Compound & Space group & Method & Remark & Result \\
\hline
LiScMn2O4 & Pmmm & DFT-PBE & - & total magnetic moment per formula unit 0.00 Bohr magnetons \\
SrPb$_{4}$Se$_{5}$ & I4/m & r2SCAN+rVV10 & - & total magnetic moment 0.00 μB per formula unit \\
CoFe$_{2}$ & Fmmm & DFT-PBE & another spin order may be lower & net magnetic moment 6.83 μB/formula unit \\
InAl4Sb5 & Imm2 & HSEsol & - & magnetic moment per formula unit 0.00 μB \\
Ta$_{5}$Mo$_{2}$B$_{4}$C$_{4}$ & Immm & DFT-PBEsol & - & magnetic moment 0.00 μB per formula unit \\
BaSr2NiO4 & C2/c & revM11 & another spin order may be lower & total magnetic moment 2.0 μB/formula unit \\
InSiTe3 & R-3 & r2SCAN+rVV10 & - & magnetic moment 0.00 μB per formula unit \\
Ti$_{4}$NiCu$_{3}$Al$_{4}$ & Pm & DFT (LDA) & another spin order may be lower & net magnetic moment 1.74 μB/formula unit \\
tetragonal MnFeAs & P4/nmm & r2SCAN+rVV10 & - & net magnetic moment 0.00 μB/formula unit \\
lanthanum aluminum germanide (LaAlGe) & P6$_{3}$/mmc & DFT-r2SCAN & - & magnetic moment 0.00 μB/formula unit \\
Tm$_{2}$Ni$_{3}$Si$_{5}$ & Ibam & DFT-r2SCAN & 4f moments left out & net moment 0.00 μB/formula unit \\
Mn$_{2}$Sn$_{4}$O$_{9}$F$_{2}$ & C2/m & PBE+U & another spin order may be lower & total spin moment per formula unit 10.00 μB \\
Mg$_{5}$Sn$_{2}$ & P4$_{2}$/mnm & r2SCAN+rVV10 & - & magnetic moment 0.00 μB/formula unit \\
Sc3CoAu2 & P4/mmm & LDA+SOC & - & total magnetic moment 0.00 μB/formula unit \\
CoNiAg$_{2}$Cu$_{4}$ & Pm & DFT-r2SCAN & another spin order may be lower & net magnetic moment 2.66 μB/formula unit \\
theta-Al2O3 & C2/m & DFT-PBE & - & magnetic moment per formula unit 0.00 μB \\